First-principles data

With a hydrogen-like model (on r2SCAN's band mass), we obtain for a H interstitial defect in cubic spinel zinc germanate in Fd3̄m (remark: a hydrogen-like estimate) a donor CTL below the CB minimum of 0.03 eV and a deepest defect level measured from the nearest band edge of 0.03 eV.

With G0W0 from r2SCAN, we obtain for Sr4AlTi2NbO12 in I4/mmm a theoretical G₀W₀ gap of 3.93 eV.

With HSE06 + SOC, we obtain for electron carriers in InF (indium monofluoride) in P4/nmm a Seebeck coefficient at 900 K and a carrier concentration of 1e+18 cm⁻³ of -23 μV K⁻¹, a Seebeck coefficient at 900 K and a carrier concentration of 1e+19 cm⁻³ of -23 μV K⁻¹, a Seebeck coefficient at 900 K and a carrier concentration of 1e+20 cm⁻³ of -24 μV K⁻¹ and a Seebeck coefficient at 900 K and a carrier concentration of 1e+21 cm⁻³ of -28 μV K⁻¹.

Calculations on Ba3Mg2Zn4 in C2/m with r2SCAN yield an enthalpy of formation of -0.13 eV/atom.

Calculations on CrF₅Mn in C2/c with r2SCAN+U yield a mean force-constant self-term for Mn of 151 N/m, a mean force-constant self-term for Cr of 459 N/m and a mean force-constant self-term for F of 131 N/m.

With r2SCAN, we obtain for La4RuIr2 in C2/m an incompressibility of 67 GPa.

With PBEsol, we obtain for CaSiF₆ (calcium hexafluorosilicate) in R3̄ an optical transition energy (median) of 16.43 eV.

With r2SCAN+U+rVV10, we obtain for C₅H₁₁MnNO₆ in Cc a rigidity modulus of 9.1 GPa, a modulus of elasticity in tension of 24.4 GPa, a Poisson coefficient of 0.34, a volumetric mass density of 1.77 g/cm^3, a bulk modulus B of 24.1 GPa and a universal anisotropy factor AU of 2.3.

Calculations on iron-cobalt-niobium-boron metallic glass (45 at.% Fe, 18 at.% Co, 11 at.% Nb and 26 at.% B) with r2SCAN (remark: a learned potential made the glass) yield a specific mass of 7.61 g/cm^3.

With r2SCAN with HSE06 band edges, we obtain for an O vacancy defect in BaV₂O₆ (barium metavanadate) in C222 (crystallographic site 8l, frac. coords. 0.17 0.0 0.7, growth regime where the defect forms most easily) (remark: further charges may be stable) a formation energy ΔEf with the Fermi level at the center of the bandgap of -0.38 eV.

With rVV10, we obtain for an ultrathin sheet of LiCN₄H₂O in P1̄ (1 layer thick) a cleaving energy of 0.74 J/m^2.

With HSE12s, we obtain for the (001) surface of Ti4In2C in I41/amd (19.1 Å film) (remark: doubtful: it includes the strain energy of another functional's geometry) a specific surface energy of 1.22 J/m^2.

Calculations on K5RbOTe2 in I4mm with r2SCAN (remark: doubtful) yield a hole conductivity effective mass (directional harmonic mean) of 0.787 m_e.

Calculations on CrFe₃Li₃O₈ in C2/m with r2SCAN+U yield an E_hull of 83 meV/atom and a volumetric mass density of 4.23 g/cm^3.

With r2SCAN+rVV10, we obtain for R-3m Bi(0001) on Amm2 BaTiO3(010) a shortest nearest-neighbour distance across the interface of 3.03 angstrom and an interface dipole of 0.18 eV.

Calculations on C8H16N2O12Se2V2 in P-1 with r2SCAN+rVV10 yield a C24 of 5.0 GPa, a C25 of 0.4 GPa, a C26 of 2.2 GPa, a C34 of -1.0 GPa, a C35 of 7.6 GPa and a C36 of -0.5 GPa.

With PBEsol+D3(BJ), we obtain for stannite Ag₂CdSe₄Sn (ε_biax = +3% in the (110) plane) a theoretical VBM–CBM gap of 0.00 eV.

Calculations on Hf on the Zn site in ZnTe (zinc telluride) in F4̄3m with r2SCAN+rVV10 with HSE06 band edges yield a (2-/-) double acceptor level above the valence band of 2.14 eV.

With r2SCAN, we obtain for Co₅Rh in C2/m a density of states at the Fermi energy of 0.86 per eV per atom.

Calculations on a-AsSe₉ with r2SCAN+rVV10 (remark: a learned potential made the glass) yield a gravimetric density of 4.225 g/cm^3, a modulus of elasticity in tension of 12.438 GPa, a ⟨CN⟩ of 2.103, an avg. bond length of 2.377 angstrom and a ΔEf of 0.062 eV/atom.

With r2SCAN, we obtain for D019 Fe3Ge in P63/mmc (at 600 K) (remark: metallic, and in good metals electrons carry most of the heat; by PBEsol, their part is 39 W/(m K) at 300 K; the lattice part leaves out scattering by electrons, so may be too high) a κph ∥ a of 2.0 W/mK, a κ_lat (b axis) of 2.0 W/mK and a κL,c of 3.2 W/mK.

With r2SCAN, we obtain for LaPtGa2 in Cmcm a volumetric mass density of 9.39 g/cm^3, a formation energy with respect to competing phases of 45 meV/atom, an atomisation energy per atom of 4.79 eV/atom and a D(EF) of 0.68 per eV per atom.

With r2SCAN+D3(BJ), we obtain for C₄N₅S₃ in P1̄ (at 4 GPa) a DOS near EF (about ±0.4 eV) of 0.147 states/eV per atom.

Calculations on PSn₂Zr₆ in P6̄2m with r2SCAN yield a density of states at the Fermi energy of 0.32 per eV per atom.

With r2SCAN, we obtain for a Ca₂InPt₂(101) slab in C2/c a workfunction of 3.47 eV.

With r2SCAN+U, we obtain for CaCdF₆Fe in P4₂nm a net magnetic moment μ of 0.44 Bohr magnetons per atom.

Calculations on the 119Sn Mössbauer spectrum of ScNiCuSn in F-43m with r2SCAN yield a chemical isomer shift of tin relative to SnO₂ or CaSnO₃ of 1.31 mm/s and a ΔEQ(Sn) of 0.00 mm/s.

With r2SCAN+rVV10, we obtain for C₁₂H₁₀Cl₂NNaO₅ in P1̄ a C44 of 8.1 GPa, a C55 of 10.0 GPa, a C66 of 16.4 GPa, a C14 of -4.2 GPa, a C15 of 5.9 GPa and a C16 of -11.9 GPa.

Calculations on LaOs₂Si₂ in I4/mmm with PBEsol + SOC yield an a-axis resistivity at 300 K of 31 μΩ-cm and a resistivity parallel to c at 300 K of 13 μΩ-cm.

Calculations on CdPb₃Te₄ in R3̄m (ε_biax = +2.4% in the (0001) plane) with PET-MAD-S 1.6 (machine-learned potential) yield a strain-induced change in total energy of 6.521 meV/atom and an avg. in-plane stress (+ = tension) of 1.286 GPa.

Calculations on GePdSb in P2₁/c with r2SCAN yield an unscreened free-electron (Drude) plasma energy of 2.17 eV, a minimum unscreened plasma energy over polarizations of 2.02 eV, a lowest plasmon energy ħω_pl of 16.34 eV, a solar energy absorption of an opaque layer of 41 %, a visible light transmittance of a 10 nm film of 13 % and an energy width ΔE of the hyperbolic window of 0.00 eV.

With r2SCAN, we obtain for O₅Sr₃Ti in I4/mcm a net magnetic moment μ of 0.00 Bohr magnetons per atom.